We ran PBEsol on Ca2CdSeO6 [R-3, no. 148] and found that its electron effective mass is 0.50 m_e.
When YBi2RuO8 [Cmmm, no. 65] is calculated with r2SCAN, the elastic constant (C11) is 278 GPa, the elastic constant (C12) is -3.5 GPa, the elastic constant (C13) is 93.7 GPa, the elastic constant (C22) is 305 GPa, the elastic constant (C23) is 129 GPa and the elastic constant (C33) is 296 GPa.
We ran rVV10 on a 2D slab of ordered MoSe1.5Te0.5 [Pm, no. 6] (number of layers: 1) and found that its cleavage energy is 0.43 J/m2.
We ran r2SCAN on TcAlGe [P4/mmm, no. 123] (temperature: 300) and found that its share of the heat-carrying phonons' scattering that is by four-phonon collisions at 300 K by the Boltzmann equation in r2SCAN is 10.2 %, its free path beyond which half of the heat is carried at 300 K by the Boltzmann equation in r2SCAN is 27.4 nm and its rise in the lattice thermal conductivity in r2SCAN at 300 K with one isotope of each element is 5.4 %.
When Rb2Pt3Te4 [Fmmm, no. 69] is calculated with r2SCAN + SOC, the valence spin splitting is 0.00 meV, the valence spin splitting coefficient α is 0.00 eV Å, the conduction spin splitting is 0.00 meV and the conduction spin splitting coefficient α is 0.00 eV Å.
As measured, PbO (massicot, Pbcm) at ambient pressure has a refractive index of 2.51 (at 589 nm). We ran HSE06+BSE on massicot (PbO) (at 0.5 gigapascals) and found that its refractive index at 589 nm with excitons is 2.877.
When TlAcI4 [C2/m] is calculated with r2SCAN+rVV10, the electrons per atom (filled shells, Tl 6s) is 2.0, the band centre from the valence band top (filled shells, Tl 6s) is -3.73 eV, the electrons per atom (filled shells, Tl 6p) is 0.9, the electrons per atom (filled shells, Ac 6d) is 1.7, the electrons per atom (filled shells, Ac 5f) is 0.5 and the band centre from the valence band top (filled shells, Ac 5f) is -2.26 eV.
When WMoSeS3 [P3m1] (at 300 K) is calculated with r2SCAN+rVV10, the frequency below which heat is carried in 100 nm grains (50%) is 110 cm-1 and the frequency below which heat is carried in 100 nm grains (90%) is 162 cm-1.
When holes in Cs2Al2O(AsO4)2 [P-1] is calculated with HSE06 + SOC (remark: The holes are so heavy that they may hop rather than move in bands, which the calculation assumes), the Seebeck coefficient at 300 K (doping 1e+18 per cm³) is 776 μV/K, the Seebeck coefficient at 300 K (doping 1e+19 per cm³) is 578 μV/K, the Seebeck coefficient at 300 K (doping 1e+20 per cm³) is 380 μV/K and the Seebeck coefficient at 300 K (doping 1e+21 per cm³) is 181 μV/K.
When substitutional palladium on the zirconium site (PdZr) in tetragonal ZrO2 (optimal growth conditions for forming the defect) is calculated with r2SCAN with HSE06 band edges, the formation energy with Fermi level in mid gap is 2.21 eV.
When Nb2WPd [Cmmm] is calculated with r2SCAN (remark: metallic, and in good metals electrons carry most of the heat), the bulk over shear modulus is 3.06, the longitudinal sound speed is 5.14 km/s, the transverse sound speed is 2.45 km/s, the mean sound speed is 2.76 km/s, the Debye temperature is 322 K and the minimum lattice thermal conductivity is 0.86 W/(m K).
We ran r2SCAN+D3(BJ) on CuAlTe2 [Pm] and found that its formation energy is -0.34 eV/atom.
When ScPtCuAu [I-4m2, no. 119] is calculated with r2SCAN, the formation energy is -0.72 eV/atom.
Experiment gives BaCuTeF (P4/nmm) a band gap of 2.3 eV (298 K, bulk sample). We ran HSE06 on BaCuTeF [P4/nmm, no. 129] and found that its computed least direct gap is 1.94 eV, its computed band gap with spin-orbit coupling is 1.73 eV and its computed least direct gap with spin-orbit coupling is 1.73 eV.
We ran r2SCAN+rVV10 on Fd-3m Si(110) on P-4m2 Ga2AsP(100) [zincblende (110)] (remark: not checked against measurements) and found that its valence offset (film less substrate) is -0.03 eV and its conduction offset (film less substrate) is -0.67 eV.
We ran r2SCAN+U on layered Na2Fe(PO4)F and found that its hole mass (along a) is 8.7 m_e and its hole mass (along c) is 28 m_e.
We ran r2SCAN+rVV10 on Y4PTe2S [P2/m] and found that its unscreened plasma energy of free electrons is 3.40 eV, its least unscreened plasma energy over polarisations is 2.28 eV, its lowest plasmon is 16.56 eV, its sunlight absorbed by an opaque piece is 55 %, its daylight through a 10 nm film is 49 % and its width of hyperbolic range is 0.77 eV.
We ran AM05 on Ni substituting for Co in Y2CoZn [Fm-3m] (1 in 8) and found that its density of states within about 0.4 eV of the Fermi level is 0.759 states/eV per atom.
When BiCr3(BO3)4 [R32] is calculated with r2SCAN+U, the field gradient Vzz (Bi) is -11.0 ×10²¹ V/m², the field gradient's asymmetry (Bi) is 0.00, the quadrupole coupling size (Bi) is 112 MHz, the highest NQR line (Bi) is 18.7 MHz, the field gradient Vzz (Cr) is 0.90 ×10²¹ V/m² and the field gradient's asymmetry (Cr) is 0.76.
When Hf solute in Ag at 800 K is calculated with r2SCAN, the free energy of segregation to grain boundaries is -0.078 eV, the segregation energy at the deepest site is -0.124 eV and the volume added per dissolved atom is 3.389 Å³.
We ran r2SCAN + SOC on Sn2Sb2Te5 [P-3m1, no. 164] (remark: The undoped crystal's own electrons and holes change the coefficient by 10 μV/K or more up to 10¹⁸ per cm³ at 300 K, up to 10¹⁹ at 600 K and up to 10²⁰ at 900 K, and the second set's often at heavier doping and lower temperature too. Those values hang on the gap, and on giving electrons and holes the same relaxation time. r2SCAN usually makes a gap too narrow. HSE06 gives these bands a gap of 0.15 eV) and found that its undoped Seebeck coefficient (300 K) is 104 μV/K, its undoped Seebeck coefficient (600 K) is 161 μV/K and its undoped Seebeck coefficient (900 K) is 129 μV/K.
We ran r2SCAN + SOC on mobile electrons in Sr6Se5S [C2/m, no. 12] and found that its Seebeck coefficient at 300 K (doping 1e+18 per cm³) is -492 μV/K, its Seebeck coefficient at 300 K (doping 1e+19 per cm³) is -296 μV/K, its Seebeck coefficient at 300 K (doping 1e+20 per cm³) is -122 μV/K and its Seebeck coefficient at 300 K (doping 1e+21 per cm³) is -28 μV/K.
When CuScS2 [C2/m, no. 12] is calculated with r2SCAN, the magnetic moment is 0.00 μB/atom.
When Fr4MnCl6 [I4/mmm, no. 139] is calculated with r2SCAN+U+rVV10, the shear modulus is 7 GPa and the Young's modulus is 18 GPa.
When glassy tantalum aluminum oxide (Al/(Ta+Al) = 0.31) is calculated with r2SCAN+rVV10 (remark: a learned potential made the glass), the density is 6.583 g/cm³, the Young's modulus is 97.325 GPa, the mean coordination of the cations is 5.240, the mean bond length is 1.916 Å and the formation energy is -3.069 eV/atom.
When Zr6CrBi2 [P-62m, no. 189] is calculated with r2SCAN, the mean spins with what they induce (Cr) is 2.83 μB.
We ran HSE06 on the titanium-hydrogen pair (Ti_In–H_i) in bixbyite In2O3 [Ia-3, no. 206] and found that its binding energy (positive if they attract) (Ti_In(+1) + H_i(+1) → Ti_In–H_i(+2)) is -0.24 eV.
We ran PBEsol on V3Pt5 [Cmmm, no. 65] and found that its bulk modulus is 270 GPa.
We ran PBEsol on Mo3C [P4/nmm, no. 129] and found that its volume is 12.8 Å³/atom.
When LiTlFe2Br8 [C2/m, no. 12] is calculated with r2SCAN+U+rVV10, the electron density of states mass is 15 m_e, the effective density of conduction states at 300 K is 1.5e+21 per cm³, the distance to the next conduction band of its spin is 0.00 eV, the hole mass is 4.4 m_e, the hole density of states mass is 4.5 m_e and the effective density of valence states at 300 K is 2.4e+20 per cm³.
When Mn5V4O12 [C2/c] is calculated with r2SCAN+U, the density is 4.70 g/cm³ and the energy above competing phases is 13 meV/atom.
When MnSi2 [P4/mmm, no. 123] is calculated with r2SCAN+SOC, the magnetic moment is 0.25 μB/atom.